Simulation summary

Formula	Space group	Theory	Result
ZrCoPtAl	F-43m	r2SCAN meta-GGA	cell volume 250.3 Å³; number of atoms in the cell 16; volume per atom 15.65 Å³
SnSiO4	P-3m1	DFT (PBEsol)	unit cell volume (12 atoms) 263.6 Å³; volume per atom 21.96 Å³
AlZnMgCuS$_{4}$	I$\bar{4}$	optB88-vdW	cell volume (16 atoms) 323.9 Å³
Zr$_{10}$AlSi$_{6}$Sn	P$\bar{3}$1m	DFT (PBEsol)	volume of the conventional unit cell (Z = 1) 331.4 Å³
half-Heusler MgLiSb	F$\bar{4}$3m	HSE06 hybrid DFT	unit cell volume 290.5 Å³; number of formula units Z 4
Li2MgGeO4	Pc	r2SCAN meta-GGA	volume of the conventional unit cell 173.9 Å³; number of formula units Z 2
AlNi$_{5}$Fe$_{2}$	I4/mmm	r2SCAN meta-GGA	cell volume V 177.3 Å³; number of atoms in the cell 16
zinc-blende CdS	F-43m	DFT (PBE)	conventional cell volume (Z = 4) 209.1 Å³